crystal, symmetry, theory, result
monoclinic LiTlMnCl₄, "P2₁/m, #11", r2SCAN+U+rVV10, absolute local spin moment on Mn including SOC 4.44 μ_B
rhombohedral Ba₂FeIr₃O₁₂, "R3̄m, #166", r²SCAN, absolute local spin moment on Fe including SOC 2.43 μ_B; absolute local spin moment on Ir including SOC 0.45 μ_B
orthorhombic FeIrSi, "Pnma, #62", r²SCAN, absolute local spin moment on Fe including SOC 2.73 μ_B; absolute local spin moment on Ir including SOC 0.16 μ_B; net spin magnetic moment including spin–orbit interaction 2.76 μB per formula unit
monoclinic Np(SeO₃)₂, "P2₁/c, #14", r2SCAN+U, absolute local spin moment on Np including SOC 2.49 μ_B; net spin magnetic moment including spin–orbit interaction 2.86 μB per formula unit
triclinic CoAm₂(SO₄)₂(TeO₃)₂, "P1̄, #2", r2SCAN+U, absolute local spin moment on Co including SOC 2.61 μ_B; absolute local spin moment on Am including SOC 5.28 μ_B; net spin magnetic moment including spin–orbit interaction 8.69 μB per formula unit
tetragonal K₂WOCl₅, "I4mm, #107", r2SCAN+U+rVV10, absolute local spin moment on W including SOC 0.32 μ_B
orthorhombic UTeI, "Pmmn, #59", r2SCAN+rVV10, absolute local spin moment on U including SOC 2.67 μ_B
cubic Cs₂PbPdCl₆, "Fm3̄m, #225", r2SCAN+rVV10, absolute local spin moment on Pd including SOC 1.07 μ_B
TaNb2Se4, C2/m, r²SCAN, absolute local spin moment on Ta including SOC 0.49 μ_B
monoclinic BaAgPuO₅, "C2/c, #15", r2SCAN+U, absolute local spin moment on Pu including SOC 1.06 μ_B
hexagonal LaNi₄Au, "P6̄m2, #187", r²SCAN, absolute local spin moment on Ni including SOC 0.40 μ_B; net spin magnetic moment including spin–orbit interaction 1.23 μB per formula unit
FeRhAu, Cmcm, r²SCAN, absolute local spin moment on Fe including SOC 3.31 μ_B; absolute local spin moment on Rh including SOC 0.83 μ_B; net spin magnetic moment including spin–orbit interaction 4.11 μB per formula unit
La3AlSn, C2/m, r²SCAN, absolute local spin moment on La including SOC 0.15 μ_B; net spin magnetic moment including spin–orbit interaction 1.16 μB per formula unit
trigonal Rb₃CmV₂O₈, "P3̄m1, #164", r²SCAN, Cm spin moment magnitude (with SOC) 6.18 μ_B
Rb2KNpCl6, P21/c, r2SCAN+U, absolute local spin moment on Np including SOC 3.58 μ_B; net spin magnetic moment including spin–orbit interaction 3.88 μB per formula unit
trigonal TlMnPuCl₆, "P3̄1c, #163", r2SCAN+U, absolute local spin moment on Mn including SOC 4.50 μ_B; absolute local spin moment on Pu including SOC 4.56 μ_B
triclinic Li₄CrW₂SbO₁₂, "P1, #1", r2SCAN+U, absolute local spin moment on Cr including SOC 2.37 μ_B
rhombohedral SrPu(BO₃)₂, "R3̄, #148", r2SCAN+U, absolute local spin moment on Pu including SOC 3.43 μ_B; net spin magnetic moment including spin–orbit interaction 3.84 μB per formula unit
Np2O2IBr, P4mm, r2SCAN+rVV10, absolute local spin moment on Np including SOC 3.21 μ_B; net spin magnetic moment including spin–orbit interaction 7.76 μB per formula unit
tetragonal V₂MoPt, "P4/mmm, #123", r²SCAN, absolute local spin moment on V including SOC 0.72 μ_B; absolute local spin moment on Pt including SOC 0.15 μ_B
orthorhombic AcCmZr₂O₇, "Imma, #74", r²SCAN, Cm spin moment magnitude (with SOC) 6.16 μ_B
Sr3CaNp2N6, C2/m, r²SCAN, absolute local spin moment on Np including SOC 1.63 μ_B
orthorhombic CoRh₃Pt, "Cmcm, #63", r²SCAN, absolute local spin moment on Co including SOC 2.23 μ_B
MnI2Br5, I4, r2SCAN+rVV10, absolute local spin moment on Mn including SOC 4.23 μ_B